First-principles data

With r2SCAN meta-GGA, we obtain for a Heusler Ru₂MnSi(111) slab (space group Fm3̄m) (Ru-terminated, with Si beneath) a work function φ of 4.1 eV. With r2SCAN+rVV10, we obtain for Tl₂GeSe₂S (space group C2/m) an energy above hull (E_hull) of 0.0 meV/atom, a cohesive energy (E_coh) of 3.34 eV per atom, a volumetric mass density of 6.58 g cm⁻³ and a formation energy per atom including spin-orbit coupling of -0.414 eV per atom.